{"formula": "cubic KH", "sg": "Fm-3m", "xc": "TPSS", "volume of the conventional unit cell (8 atoms) [Å³]": 183.8, "volume per atom [Å³]": 22.97}
{"formula": "orthorhombic BiMg2O6As", "sg": "Cmcm", "xc": "r2SCAN+rVV10", "volume of the conventional unit cell [Å³]": 515.2, "number of formula units Z": 4, "volume per atom [Å³]": 12.88}
{"formula": "LaSc2S4Br", "sg": "P4/mmm", "xc": "PET-MAD-S 1.6 (machine-learned potential)", "volume of the conventional unit cell (8 atoms) [Å³]": 237.8, "volume per atom [Å³]": 29.73}
{"formula": "rhombohedral AgTePSe", "sg": "R3m", "xc": "PET-MAD-S 1.6 (machine-learned potential)", "volume of the conventional unit cell (hexagonal axes, 12 atoms) [Å³]": 332.6}
{"formula": "monoclinic Au3Ag2MgLi", "sg": "C2", "xc": "DFT-PBEsol", "volume of the conventional unit cell (Z = 2) [Å³]": 251.0}
{"formula": "tetragonal ZrSc2CdO", "sg": "P4/mmm", "xc": "DFT-r2SCAN", "volume of the conventional unit cell [Å³]": 87.58, "number of formula units Z": 1}
{"formula": "tetragonal HfBa2S4", "sg": "I4/mmm", "xc": "r2SCAN+rVV10", "volume of the conventional unit cell [Å³]": 381.5, "number of atoms in the cell": 14, "volume per atom [Å³]": 27.25}
{"formula": "1T-TiTe2", "xc": "OFR2", "volume of the conventional unit cell [Å³]": 80.43, "number of formula units Z": 1}
{"formula": "BaMg3O4", "sg": "Cmmm", "xc": "rigid-ion Morse (force field)", "volume of the conventional unit cell [Å³]": 196.2, "number of formula units Z": 2}
{"formula": "tetragonal Cu2SrTl2F7", "sg": "I4/mmm", "xc": "DFT-r2SCAN", "volume of the conventional unit cell [Å³]": 363.4, "number of atoms in the cell": 24, "volume per atom [Å³]": 15.14}
{"formula": "monoclinic Cu3MgO4", "sg": "Pm", "xc": "SevenNet-l3i5 (machine-learned potential)", "volume of the conventional unit cell (Z = 1) [Å³]": 91.87}
{"formula": "tetragonal FeNiCo2", "sg": "I4/mmm", "xc": "EAM (force field)", "volume of the conventional unit cell (Z = 2) [Å³]": 89.55}
{"formula": "Rh2OS2", "sg": "R3m", "xc": "r2SCAN+rVV10", "volume of the conventional unit cell (hexagonal axes, Z = 3) [Å³]": 236.7, "volume per atom [Å³]": 15.78}
{"formula": "orthorhombic Ag3Pt2ScHf2", "sg": "Amm2", "xc": "r2SCAN-L", "volume of the conventional unit cell [Å³]": 305.4, "number of atoms in the cell": 16}
{"formula": "monoclinic ordered K1.5Na1.5Bi", "sg": "Cm", "xc": "DFT-PBEsol", "volume of the conventional unit cell [Å³]": 587.9, "number of atoms in the cell": 16}
{"formula": "Mg2Pd2Pt3", "sg": "C2/m", "xc": "DFT-r2SCAN", "volume of the conventional unit cell (Z = 2) [Å³]": 215.0}
{"formula": "Mg2CdZn2Se5", "sg": "I-4m2", "xc": "PET-MAD-S 1.6 (machine-learned potential)", "volume of the conventional unit cell [Å³]": 505.4, "number of formula units Z": 2}
{"formula": "rhombohedral Sb", "xc": "DFT-r2SCAN", "volume of the conventional unit cell (hexagonal axes) [Å³]": 189.6, "number of atoms in the cell": 6, "volume per atom [Å³]": 31.60}
{"formula": "orthorhombic NiZrSi2", "sg": "Pmn21", "xc": "DFT-HSE06", "volume of the conventional unit cell [Å³]": 113.4, "number of formula units Z": 2, "volume per atom [Å³]": 14.18}
{"formula": "cubic Ga6MnNd2", "sg": "Fm-3m", "xc": "DFT-r2SCAN", "volume of the conventional unit cell (36 atoms) [Å³]": 700.2}
{"formula": "hexagonal GaPdZr", "sg": "P-6m2", "xc": "WC", "volume of the conventional unit cell (3 atoms) [Å³]": 50.55}
{"formula": "monoclinic VSiF7", "sg": "C2/c", "xc": "r2SCAN+U", "volume of the conventional unit cell [Å³]": 453.6, "number of atoms in the cell": 36, "volume per atom [Å³]": 12.60}
{"formula": "CdZnO2", "sg": "R3m", "xc": "AM05", "volume of the conventional unit cell (hexagonal axes, 12 atoms) [Å³]": 168.2}
{"formula": "monoclinic K2RbCsI4", "sg": "P2/m", "xc": "r2SCAN+D3(BJ)-ATM", "volume of the conventional unit cell [Å³]": 386.6, "number of atoms in the cell": 8}